Calculated properties

Ga3PdCo2 (P-3m1, No. 164) | r2SCAN | calculated band gap 0.00 eV
ZnPt4Nb5 (P4/mmm, No. 123) | r2SCAN | shear modulus of elasticity 115 GPa | Young's modulus (Y) 295 GPa | Poisson ratio (ν) 0.28 | ρ 13.5 g/cc | B 224 GPa | universal elastic anisotropy index 1.0
GaZn2Ir3 (Cmmm, No. 65) | r2SCAN | calculated band gap 0.00 eV
dibarium trisilicate (P21, No. 4), (001) plane strained biaxially by +1.5%, remaining dimensions unchanged | HSEsol+SOC | conduction-band effective mass 0.46 m_0
YAuSnS3 (Pnma), at 600 K | r2SCAN | single-grain lattice thermal conductivity κ_l (a axis, 100 nm grain) 0.46 W m⁻¹ K⁻¹ | lattice thermal conductivity κ_L of an individual 100 nm crystallite along the b axis 0.76 W m⁻¹ K⁻¹ | lattice contribution to the thermal conductivity along c within one grain of size 100 nm 0.50 W m⁻¹ K⁻¹
Nb4NiS8 (P63/mmc, No. 194) | r2SCAN | bulk modulus B 80 GPa
Ir5V (Cmmm, No. 65) | r2SCAN | absorption cross section per particle volume (C_abs/V) for a small sphere immersed in water, 400 to 700 nm 6.8 μm²/μm³ | absorption cross section per particle volume (C_abs/V) for a small sphere immersed in water, 700 to 1350 nm 2.2 μm²/μm³
HfPd5Ge (P4/mmm) | r2SCAN | shear modulus of elasticity 67.6 GPa | Young's modulus (Y) 180 GPa | Poisson ratio (ν) 0.33 | ρ 11.6 g/cc | B 177 GPa | universal elastic anisotropy index 0.24
VCs6As4 (P63mc, No. 186) | r2SCAN+rVV10 | average volume of cesium atoms by Bader partitioning 40.7 Å³ | average volume of vanadium atoms by Bader partitioning 12.3 Å³ | average volume of arsenic atoms by Bader partitioning 44.0 Å³
KLi6TaO6 (R-3m) | r2SCAN | frequency of the strongest IR mode 501 cm-1 | maximum IR mode intensity 3986 km/mol | sum of infrared (IR) band intensities 8859 km/mol | wavenumber of the highest-lying longitudinal polar phonon 744 cm-1
SrPd2Ga3 (P6/mmm) | r2SCAN | Sr 4d partial density of states at the Fermi level per eV per Sr atom 0.57 | Pd 4d partial density of states at the Fermi level per eV per Pd atom 0.29 | Ga 4s partial density of states at the Fermi level per eV per Ga atom 0.047 | Ga 4p partial density of states at the Fermi level per eV per Ga atom 0.50
CrZn3O6 (P-1, No. 2) | a photodiode's simulation (drift-diffusion, with HSE06's gap and AMSET on r2SCAN's bands) | photodetector bandwidth 0.15 GHz | bandwidth-efficiency product 0.15 GHz | saturation photocurrent density 9.4 A/cm² | QE (λ = 355 nm) 100 %
CuYOSe (P4/nmm, No. 129), O monovacancy (V_O) | r2SCAN with HSE06 band edges (remark: further charges may be stable) | ZPL (e⁻ capture at q = +2) 1.47 eV | Franck–Condon shift for electron capture at charge +2 0.70 eV | average phonon energy ⟨ħω⟩ for electron trapping at a defect of charge +2 34 meV | lower-bound Huang-Rhys factor for capture of an electron by the defect with charge +2 20.8 | classical electron capture barrier for charge state +2 0.21 eV | luminescence band maximum for radiative capture of an electron by the defect with charge +2 0.77 eV
GaAlS2Se (Cm), +2.4% uniaxial strain along [010], other dimensions held | evGW@r2SCAN | calculated band gap 3.78 eV
GaBO3 (10-11) on Sr4P2O (001), coincidence cell 2 | r2SCAN+rVV10 | work of separation (WoS) 1.73 J/m² | minimum distance across the interface d_min 2.22 Å | interface dipole 0.478 eV
Zr3Se (Pnma, No. 62) | r2SCAN | Zr 4d partial density of states at the Fermi level per eV per Zr atom 0.71 | Se 4p partial density of states at the Fermi level per eV per Se atom 0.048